Computed values

Within r2SCAN meta-GGA, InRhTiMg in #99 is found to have a per-atom electron population of the occupied Ti(3d) states of 2.8, an occupied Ti 3d band centre relative to E_F of -2.18 eV, a per-atom electron population of the occupied Rh(4d) states of 8.5, an occupied Rh 4d band centre relative to E_F of -3.16 eV, a per-atom electron population of the occupied In(5s) states of 1.2 and an occupied In 5s band centre relative to E_F of -6.14 eV.
AgIn2Ga2 in P4/mbm was studied in r2SCAN meta-GGA, where its per-atom electron population of the occupied Ga(4s) states equals 1.2, its occupied Ga 4s band centre relative to E_F equals -5.94 eV, its per-atom electron population of the occupied Ga(4p) states equals 2.1 and its occupied Ga 4p band centre relative to E_F equals -3.64 eV.
Ti5MoC6 in C2/m was studied in r2SCAN meta-GGA, where its per-atom electron population of the occupied Ti(3d) states equals 2.7, its per-atom electron population of the occupied Mo(4d) states equals 4.8, its per-atom electron population of the occupied C(2p) states equals 3.3 and its occupied C 2p band centre relative to E_F equals -3.70 eV.
Within r2SCAN meta-GGA, IrRuHf2 in #63 is found to have a per-atom electron population of the occupied Hf(5d) states of 2.9, an occupied Hf 5d band centre relative to E_F of -2.84 eV, a per-atom electron population of the occupied Ru(4d) states of 7.4, an occupied Ru 4d band centre relative to E_F of -2.37 eV, a per-atom electron population of the occupied Ir(5d) states of 8.0 and an occupied Ir 5d band centre relative to E_F of -3.22 eV.
Within r2SCAN meta-GGA, BaHgF4 in C2/c is found to have a per-atom electron population of the occupied Ba(5p) states of 5.9, an occupied Ba 5p band center relative to the valence band maximum of -9.17 eV, a per-atom electron population of the occupied Hg(5d) states of 9.9, an occupied Hg 5d band center relative to the valence band maximum of -3.87 eV, a per-atom electron population of the occupied F(2p) states of 5.8 and an occupied F 2p band center relative to the valence band maximum of -2.04 eV.
Within r2SCAN+rVV10, C15H14N2O3 in #15 is found to have a per-atom electron population of the occupied C(2p) states of 2.7, an occupied C 2p band center relative to the valence band maximum of -4.68 eV, a per-atom electron population of the occupied H(1s) states of 0.7, an occupied H 1s band center relative to the valence band maximum of -5.00 eV, a per-atom electron population of the occupied O(2p) states of 4.6 and an occupied O 2p band center relative to the valence band maximum of -3.57 eV.
Within r2SCAN meta-GGA, Pt3CaSi in #107 is found to have a per-atom electron population of the occupied Pt(5d) states of 9.1, an occupied Pt 5d band centre relative to E_F of -3.71 eV, a per-atom electron population of the occupied Si(3p) states of 2.9 and an occupied Si 3p band centre relative to E_F of -4.75 eV.
Within r2SCAN meta-GGA, Fe4V3Ti in #123 is found to have a per-atom electron population of the occupied Ti(3d) states of 2.9, an occupied Ti 3d band centre relative to E_F of -2.09 eV, a per-atom electron population of the occupied V(3d) states of 3.9, an occupied V 3d band centre relative to E_F of -2.40 eV, a per-atom electron population of the occupied Fe(3d) states of 6.8 and an occupied Fe 3d band centre relative to E_F of -2.83 eV.
AuRbH2 in #140 was studied in r2SCAN meta-GGA, where its per-atom electron population of the occupied Rb(4p) states equals 6.0, its occupied Rb 4p band center relative to the valence band maximum equals -10.37 eV, its per-atom electron population of the occupied Au(5d) states equals 9.7, its occupied Au 5d band center relative to the valence band maximum equals -2.38 eV, its per-atom electron population of the occupied H(1s) states equals 1.4 and its occupied H 1s band center relative to the valence band maximum equals -2.78 eV.
KNa2P3O6N3H3·2H2O in #2 was studied in r2SCAN meta-GGA, where its per-atom electron population of the occupied N(2p) states equals 4.4, its occupied N 2p band center relative to the valence band maximum equals -4.07 eV, its per-atom electron population of the occupied H(1s) states equals 0.4 and its occupied H 1s band center relative to the valence band maximum equals -6.73 eV.
NaYCO3F2 in #62 was studied in r2SCAN meta-GGA, where its per-atom electron population of the occupied Y(4d) states equals 1.0, its occupied Y 4d band center relative to the valence band maximum equals -3.72 eV, its per-atom electron population of the occupied C(2p) states equals 1.4, its occupied C 2p band center relative to the valence band maximum equals -5.52 eV, its per-atom electron population of the occupied O(2p) states equals 4.8 and its occupied O 2p band center relative to the valence band maximum equals -2.68 eV.
CrFrBr3 in #12 was studied in r2SCAN+U+rVV10, where its per-atom electron population of the occupied Cr(3d) states equals 4.7, its occupied Cr 3d band center relative to the valence band maximum equals -2.15 eV, its per-atom electron population of the occupied Br(4p) states equals 5.6 and its occupied Br 4p band center relative to the valence band maximum equals -3.20 eV.